Computed values

Cs2KLa3Te5Se (P1) was studied in r²SCAN, where its Se–neighbour distance averaged over the 3 closest atoms equals 3.036 angstrom.